* MnRu4Al5 in P4/mmm: DFT (r2SCAN) magnetization M 0.00 μB per atom
* Ni3 Sc1 Si2 in C2/m: DFT (r2SCAN) magnetization M 0.04 μB per atom
* Cd2 F6 Hg1 in P3₁12: r²SCAN+rVV10 magnetization M 0.00 μB per atom
* Fe2 Nb2 O7(1 1 0) in C2/m, film thickness 10.0 Å: DFT (PBEsol) magnetization M 0.73 μB per atom